Computed values

rigid-ion Morse (force field) run on zirconium tin oxide ZrSn7O16 in P1, no. 1 (remark: doubtful: the reference from which the result counts may be unsound) finished: energy of mixing from ZrO2 and SnO2 in the Pbca structure = 6.807 meV/atom